Simulation summary

With r2SCAN with HSE06 band edges, we obtain for VPt₃/β-Ga₂O₃ (100) (remark: this method failed its lab check) a φ_Bn of 0.83 eV and a φ_Bp of 3.36 eV.

With r2SCAN+U, we obtain for V₂SiO₄ (Fd3̄m, cubic) a calculated band gap volume deformation potential of 2.22 eV, a dE_g/dP of -10.9 meV per GPa, a calculated direct-gap volume deformation potential a_V of 2.22 eV and a magnetic moment increase Δμ/μ under 1% tensile volumetric strain of 0.28 %.

With HSE03, we obtain for Ir₂LaB₂N (I4/mmm, tetragonal) a lowest optical phonon frequency at Γ (imaginary shown as negative) of 104.2 cm^-1.

Calculations on ordered Hf₀.₇₅Ti₀.₂₅Fe (P4/mmm, tetragonal) with DFT (r2SCAN) yield a ⟨ε_2^inter⟩ (800–2500 nm) of 30.

Calculations on Dy on Cu's site in CuGePS (R3m) (in the growth that favours it most) with r2SCAN with HSE06 band edges (remark: further charges may be stable) yield a formation energy with the Fermi level at midgap of 3.18 eV.

With r2SCAN+rVV10 with HSE06 band edges, we obtain for the point defect O_{Sb} in Zn₂SrSb₂ (P3̄m1, trigonal) (growth conditions giving the lowest defect formation energy) a formation energy with the Fermi level at midgap of 1.25 eV.

Calculations on NbHf₂ScGe₈ (Imm2, orthorhombic) with DFT (r2SCAN) yield an enthalpy of formation of -0.44 eV/atom.

With DFT (r2SCAN), we obtain for AlZnAu₂ (C2/m, monoclinic) a reflectance at a wavelength of 450 nm of 74 %, a reflectance at a wavelength of 550 nm of 74 %, a reflectance at a wavelength of 633 nm of 72 % and a reflectance at a wavelength of 650 nm of 72 %.

Calculations on diiron boride (101) with a palladium (100) overlayer with r2SCAN+rVV10 yield a separation work of 4.08 J/m2, a minimum distance across the interface d_min of 2.13 Å and a contact potential across the interface of 0.97 eV.

Calculations on SrAu2GeSe4 (I222) with hybrid DFT (HSE06) yield an electronic part of the relative permittivity (ε_el) of 6.98, a refr. index of 2.64, a birefringence of 0.392, a reflectance in the transparent region below the gap of 0.203 and an electronic contribution to the polarizability of 33.6 Å³ per formula unit.

Calculations on YTbNBr₃ (C2/m, monoclinic) with r2SCAN+rVV10 yield a closest Y–N contact distance of 2.23 Å, a closest Tb–N contact distance of 2.32 Å, a closest Y–Br contact distance of 2.88 Å and a closest Tb–Br contact distance of 2.94 Å.

With hybrid DFT (HSE06), we obtain for the (0001) facet of 6H-A phase of NiBa₃Sb₂O₉ (half a plane of Ni termination above BaO₃, from the bulk band edges) a conduction band minimum below the vacuum level of 1.70 eV.

Calculations on Al₂TbC₂ (P3̄m1, trigonal) with DFT (r2SCAN) yield a plasma energy (minimum over polarisation directions) of 1.51 eV, a ratio of the second-largest to the largest principal plasma energy of 1, a solar absorptance of a flat surface of 49 %, a T_vis (daylight, 200 nm thick film) of 0.00 %, a −ε′/ε″ (555 nm) of 0.00 and a reflectance at 555 nm of 25 %.

With DFT (r2SCAN), we obtain for Ga₆Ni₄Ca (P6̄m2, hexagonal) an imaginary part of the interband dielectric function at 0.5 eV of 73, an imaginary part of the interband dielectric function at 0.75 eV of 75, an imaginary part of the interband dielectric function at 1 eV of 44, an imaginary part of the interband dielectric function at 1.25 eV of 36, an imaginary part of the interband dielectric function at 1.5 eV of 26 and an imaginary part of the interband dielectric function at 2 eV of 18.

With r2SCAN+rVV10, we obtain for C₂H₂CuN₃ (P1̄, triclinic) a second-order elastic constant C44 of 25.9 GPa, a second-order elastic constant C55 of 20.1 GPa, a second-order elastic constant C66 of 29.7 GPa, a second-order elastic constant C14 of -1.8 GPa, a second-order elastic constant C15 of 9.7 GPa and a second-order elastic constant C16 of -16.0 GPa.

With optB88-vdW, we obtain for InAg₆V (P4/mmm, tetragonal) (remark: not the ground state; doubtful: it includes the strain energy of another functional's geometry) an enthalpy of formation of 0.16 eV/atom.